First-principles data

[DFT-r2SCAN] Eu5Ta4O15 (P-3m1): energy above hull (E_hull) = 25 meV per atom, energy of cohesion = 6.84 eV/atom, DOS(EF) = 0.23 per eV per atom, unrenormalized Sommerfeld coefficient γ0 = 13.0 mJ/(mol K²), crystallographic density Dx = 9.06 g/cm³, ΔHf (incl. SOC) = -3.277 eV/atom
[DFT-r2SCAN] CaCo5Zn7 (Imm2): energy above hull (E_hull) = 41 meV per atom, energy of cohesion = 2.87 eV/atom, DOS(EF) = 0.27 per eV per atom, unrenormalized Sommerfeld coefficient γ0 = 8.5 mJ/(mol K²), crystallographic density Dx = 7.31 g/cm³
[DFT-r2SCAN] Ba3Pd4Zn2 (C2/m): energy above hull (E_hull) = 43 meV per atom, energy of cohesion = 3.38 eV/atom, DOS(EF) = 0.45 per eV per atom, unrenormalized Sommerfeld coefficient γ0 = 9.63 mJ/(mol K²), crystallographic density Dx = 6.90 g/cm³
[DFT-r2SCAN] Sc6Cu7Zn16 (Fm-3m): energy above hull (E_hull) = 0.0 meV per atom, energy of cohesion = 2.90 eV/atom, DOS(EF) = 0.37 per eV per atom, unrenormalized Sommerfeld coefficient γ0 = 25.5 mJ/(mol K²), crystallographic density Dx = 6.73 g/cm³
[DFT-r2SCAN] HfCrGe (Pnma): energy above hull (E_hull) = 12 meV per atom, energy of cohesion = 5.09 eV/atom, DOS(EF) = 0.55 per eV per atom, unrenormalized Sommerfeld coefficient γ0 = 3.90 mJ/(mol K²), crystallographic density Dx = 10.07 g/cm³, ΔHf (incl. SOC) = -0.509 eV/atom
[DFT-r2SCAN] Pd8CuSi2 (Immm): energy above hull (E_hull) = 59 meV per atom, energy of cohesion = 4.59 eV/atom, DOS(EF) = 0.37 per eV per atom, unrenormalized Sommerfeld coefficient γ0 = 9.6 mJ/(mol K²), crystallographic density Dx = 10.25 g/cm³
[DFT-r2SCAN] Mn10Ge3Si3 (P-62m): energy above hull (E_hull) = 13 meV per atom, energy of cohesion = 3.89 eV/atom, DOS(EF) = 0.37 per eV per atom, unrenormalized Sommerfeld coefficient γ0 = 13.9 mJ/(mol K²), crystallographic density Dx = 6.65 g/cm³
[DFT-r2SCAN] ScRu2Si (Fm-3m): energy above hull (E_hull) = 47 meV per atom, energy of cohesion = 6.03 eV/atom, DOS(EF) = 0.85 per eV per atom, unrenormalized Sommerfeld coefficient γ0 = 8.04 mJ/(mol K²), crystallographic density Dx = 8.13 g/cm³
[DFT-r2SCAN] ordered Ba0.75Ca0.25Ga (C2/m): energy above hull (E_hull) = 101 meV per atom, energy of cohesion = 2.84 eV/atom, DOS(EF) = 0.84 per eV per atom, unrenormalized Sommerfeld coefficient γ0 = 3.94 mJ/(mol K²), crystallographic density Dx = 4.13 g/cm³
[DFT-r2SCAN] Sr2LaPd9 (P63/mmc): energy above hull (E_hull) = 4 meV per atom, energy of cohesion = 4.33 eV/atom, DOS(EF) = 0.53 per eV per atom, unrenormalized Sommerfeld coefficient γ0 = 14.9 mJ/(mol K²), crystallographic density Dx = 9.14 g/cm³
[DFT-r2SCAN] Sc6Co2Rh (Immm): energy above hull (E_hull) = 41 meV per atom, energy of cohesion = 4.68 eV/atom, DOS(EF) = 0.68 per eV per atom, unrenormalized Sommerfeld coefficient γ0 = 14.31 mJ/(mol K²), crystallographic density Dx = 4.82 g/cm³
[DFT-r2SCAN] Ba6Pd2S (P21/c): energy above hull (E_hull) = 98 meV per atom, energy of cohesion = 3.35 eV/atom, DOS(EF) = 0.71 per eV per atom, unrenormalized Sommerfeld coefficient γ0 = 14.94 mJ/(mol K²), crystallographic density Dx = 4.52 g/cm³
[DFT-r2SCAN] Y2Ag3Al5 (Ibam): energy above hull (E_hull) = 34 meV per atom, energy of cohesion = 3.86 eV/atom, DOS(EF) = 0.35 per eV per atom, unrenormalized Sommerfeld coefficient γ0 = 8.3 mJ/(mol K²), crystallographic density Dx = 5.37 g/cm³
[DFT-r2SCAN] La2NiCu3Ga4 (P-4m2): energy above hull (E_hull) = 28 meV per atom, energy of cohesion = 4.05 eV/atom, DOS(EF) = 0.72 per eV per atom, unrenormalized Sommerfeld coefficient γ0 = 16.9 mJ/(mol K²), crystallographic density Dx = 7.39 g/cm³
[DFT-r2SCAN] Ti2Co2PdAl5 (P4/mbm): energy above hull (E_hull) = 106 meV per atom, energy of cohesion = 4.59 eV/atom, DOS(EF) = 0.32 per eV per atom, unrenormalized Sommerfeld coefficient γ0 = 7.6 mJ/(mol K²), crystallographic density Dx = 5.31 g/cm³
[DFT-r2SCAN] Ba3Au3In (C2/m): energy above hull (E_hull) = 37 meV per atom, energy of cohesion = 3.41 eV/atom, DOS(EF) = 0.61 per eV per atom, unrenormalized Sommerfeld coefficient γ0 = 10.01 mJ/(mol K²), crystallographic density Dx = 8.16 g/cm³, ΔHf (incl. SOC) = -0.726 eV/atom
[DFT-r2SCAN] Zr5Ga2Al (I4/mcm): energy above hull (E_hull) = 53 meV per atom, energy of cohesion = 5.21 eV/atom, DOS(EF) = 0.71 per eV per atom, unrenormalized Sommerfeld coefficient γ0 = 13.52 mJ/(mol K²), crystallographic density Dx = 6.24 g/cm³
[DFT-r2SCAN] LaIr2Ga3 (Cmcm): energy above hull (E_hull) = 30 meV per atom, energy of cohesion = 5.20 eV/atom, DOS(EF) = 0.43 per eV per atom, unrenormalized Sommerfeld coefficient γ0 = 6.12 mJ/(mol K²), crystallographic density Dx = 11.09 g/cm³, ΔHf (incl. SOC) = -0.734 eV/atom
[DFT-r2SCAN] NbWMo (I4mm): energy above hull (E_hull) = 14 meV per atom, energy of cohesion = 6.77 eV/atom, DOS(EF) = 0.37 per eV per atom, unrenormalized Sommerfeld coefficient γ0 = 2.58 mJ/(mol K²), crystallographic density Dx = 12.55 g/cm³, ΔHf (incl. SOC) = -0.083 eV/atom
[DFT-r2SCAN] Ti2VFe3 (P4/mmm): energy above hull (E_hull) = 20 meV per atom, energy of cohesion = 4.85 eV/atom, DOS(EF) = 0.59 per eV per atom, unrenormalized Sommerfeld coefficient γ0 = 8.34 mJ/(mol K²), crystallographic density Dx = 6.55 g/cm³
[DFT-r2SCAN] Y6AgGa5 (Cmmm): energy above hull (E_hull) = 85 meV per atom, energy of cohesion = 4.09 eV/atom, DOS(EF) = 0.45 per eV per atom, unrenormalized Sommerfeld coefficient γ0 = 12.7 mJ/(mol K²), crystallographic density Dx = 5.97 g/cm³
[DFT-r2SCAN] Ba2ScZn3Sn4 (P-4m2): energy above hull (E_hull) = 37 meV per atom, energy of cohesion = 3.09 eV/atom, DOS(EF) = 0.31 per eV per atom, unrenormalized Sommerfeld coefficient γ0 = 7.2 mJ/(mol K²), crystallographic density Dx = 6.12 g/cm³, ΔHf (incl. SOC) = -0.531 eV/atom
[DFT-r2SCAN] Tb4Rh7Sb6 (Im-3m) (remark: 4f levels left out): energy above hull (E_hull) = 0.0 meV per atom, DOS(EF) = 0.47 per eV per atom, unrenormalized Sommerfeld coefficient γ0 = 18.9 mJ/(mol K²), crystallographic density Dx = 10.34 g/cm³, ΔHf (incl. SOC) = -0.965 eV/atom
[DFT-r2SCAN] Zr5Si2Sb (I4/mcm): energy above hull (E_hull) = 0.0 meV per atom, energy of cohesion = 5.94 eV/atom, DOS(EF) = 0.81 per eV per atom, unrenormalized Sommerfeld coefficient γ0 = 15.36 mJ/(mol K²), crystallographic density Dx = 6.51 g/cm³, ΔHf (incl. SOC) = -0.896 eV/atom